Calculated properties

BaHI3O9 (space group P21/c), K on Ba's site
functional: r²SCAN with HSE06 band edges
emission width at 300 K (electron capture at charge 0): 0.75 eV

wolframite-type TaGaO4, substitutional silicon impurity at the gallium site
functional: r²SCAN with HSE06 band edges
emission width at 300 K (hole capture at charge 0): 0.69 eV

rhombohedral ScLiCs2Cl6 (space group #166), lithium self-interstitial
functional: r²SCAN+rVV10 with HSE06 band edges
remark: further charges may be stable
emission width at 300 K (hole capture at charge 0): 0.52 eV

AsSF (space group P21/m), F on S's site
functional: r²SCAN+rVV10 with HSE06 band edges
emission width at 300 K (hole capture at charge -1): 0.48 eV

cubic Y2O3, substitutional phosphorus impurity at the oxygen site
functional: r²SCAN with HSE06 band edges
remark: further charges may be stable
emission width at 300 K (hole capture at charge -1): 0.59 eV

monoclinic Al2Ag2TeS3 (space group #5), silver vacancy
functional: r²SCAN with HSE06 band edges
remark: further charges may be stable
emission width at 300 K (electron capture at charge 0): 0.29 eV

ScTiSbO6 (space group P-31c), F on O's site
functional: r²SCAN with HSE06 band edges
emission width at 300 K (hole capture at charge 0): 0.64 eV

tetragonal Be2SeS (space group #122), beryllium self-interstitial
functional: r²SCAN with HSE06 band edges
remark: further charges may be stable
emission width at 300 K (hole capture at charge 0): 0.57 eV